First-principles data

Task: estimate the HSE06 result for a neutral vacant Nb site (Va$_\text{Nb}$) (next to 1 Ge and 13 Nb) in Nb$_{8}$Ge [No. 69] (36-atom cell).
Answer: density of states within about 0.4 eV of the Fermi level 0.769 states/eV per atom

Q: What does HISS give for WNbAl10 [P312]?
A: The density of states within about 0.4 eV of the Fermi level is 0.220 states/eV per atom.